DFT results

| Formula | Space group | Theory | Result |
|---|---|---|---|
| orthorhombic LaZnGa2 | Cmcm, No. 63 | MACE-MPA-0 (machine-learned potential) | cell volume V (Z = 4) 336.6 Å³ |
| orthorhombic ordered HgSi0.25Ge0.75 | Pmm2, No. 25 | DFT-HSE06 | cell volume V (8 atoms) 218.5 Å³; volume per atom 27.32 Å³ |
| tetragonal ordered Hf0.8Zr0.2C | I4/m, No. 87 | DFT-r2SCAN | cell volume V 252.2 Å³; number of atoms in the cell 20; volume per atom 12.61 Å³ |
| orthorhombic strontium hafnium oxide (SrHfO3) | Pnma, No. 62 | DFT-r2SCAN | cell volume V 273.0 Å³; number of formula units Z 4 |
| haydeeite (Cu3Mg(OH)6Cl2) | - | r2SCAN0 | cell volume V 193.3 Å³; number of atoms in the cell 18 |
| tetragonal BaTa4C6 | P4/mmm, No. 123 | DFT-r2SCAN | cell volume V (Z = 1) 166.6 Å³ |
| cubic Mn3Al2Si3O12 | Ia-3d, No. 230 | optB88-vdW | cell volume V (Z = 8) 1594 Å³; volume per atom 9.960 Å³ |
| MnWO4 | P2/c | SevenNet-0 (machine-learned potential) | cell volume V (Z = 2) 146.5 Å³; volume per atom 12.21 Å³ |
| B19 MoRh | - | HISS | cell volume V 56.33 Å³; number of formula units Z 2 |
| hexagonal KCsS | P63/mmc, No. 194 | DFT-r2SCAN | cell volume V (Z = 2) 210.7 Å³ |
| orthorhombic TiSnP2N6 | Imm2, No. 44 | DFT-PBEsol | cell volume V 266.6 Å³; number of atoms in the cell 20 |
| monoclinic NaCo3H6 | C2/m, No. 12 | DFT-r2SCAN | cell volume V 183.6 Å³; number of formula units Z 2 |
| Hf3Ni2Si2Ge2 | Cm | DFT-HSE06 | cell volume V (18 atoms) 278.3 Å³ |
| monoclinic ordered Al0.25In0.75P0.75Sb0.25 | Pm, No. 6 | PET-MAD-S 1.6 (machine-learned potential) | cell volume V (8 atoms) 210.4 Å³; volume per atom 26.30 Å³ |
| cubic yttrium(II) oxide (YO) | Fm-3m, No. 225 | DFT-r2SCAN | cell volume V 110.3 Å³; number of formula units Z 4 |
| Hf4V2Ge5 | Ibam | PET-OMat-S (machine-learned potential) | cell volume V (Z = 4) 750.2 Å³; volume per atom 17.05 Å³ |
| K2Nb2MoO9 | P-1 | DFT-r2SCAN | cell volume V (28 atoms) 366.0 Å³ |
| orthorhombic NiSiGe | Pmn21, No. 31 | DFT-PBEsol | cell volume V 85.07 Å³; number of formula units Z 2 |
| Ta8ZnAl | P4/mmm | DFT-r2SCAN | cell volume V 172.7 Å³; number of atoms in the cell 10 |
| monoclinic SrPbNb2O8 | C2/m, No. 12 | SevenNet-0 (machine-learned potential) | cell volume V 432.2 Å³; number of atoms in the cell 24 |
| monoclinic Cs2TlSbI6 | C2/m, No. 12 | DFT-r2SCAN | cell volume V (20 atoms) 989.6 Å³ |
| orthorhombic Fe2Co2PtNi3 | Pmm2, No. 25 | DFT-PBE | cell volume V (Z = 1) 94.66 Å³; volume per atom 11.83 Å³ |
| CsCl-type LaAg | Pm-3m, No. 221 | DFT-PBEsol | cell volume V 52.84 Å³; number of formula units Z 1; volume per atom 26.42 Å³ |
| NbWMo2 | Fm-3m | MACE-MPA-0 (machine-learned potential) | cell volume V (Z = 4) 262.4 Å³; volume per atom 16.40 Å³ |
| tetragonal NbRh2Cu | P4/mmm, No. 123 | r2SCAN+SOC | cell volume V (Z = 1) 56.17 Å³; volume per atom 14.04 Å³ |
| rhombohedral SbInSe3 | R3c, No. 161 | DFT-HSE06 | cell volume V (hexagonal axes) 869.5 Å³; number of formula units Z 6 |
| ScHf6N8 | Fm-3m | DFT-r2SCAN | cell volume V (Z = 4) 720.6 Å³ |
| monoclinic Li6ZnGe2 | C2/m, No. 12 | DFT-r2SCAN | cell volume V 299.3 Å³; number of atoms in the cell 18 |
| monoclinic Pd2NiTe4 | C2/m, No. 12 | PET-OMat-S (machine-learned potential) | cell volume V 315.4 Å³; number of atoms in the cell 14 |
| tetragonal Li5Cu | P4/mmm, No. 123 | DFT-r2SCAN | cell volume V 105.0 Å³; number of atoms in the cell 6 |
| tetragonal Ca2Rh4PdSb3 | P-4m2, No. 115 | DFT-r2SCAN | cell volume V 202.5 Å³; number of atoms in the cell 10 |
| tetragonal Li2MgCoN2 | I-42d, No. 122 | DFT-r2SCAN | cell volume V 231.4 Å³; number of formula units Z 4 |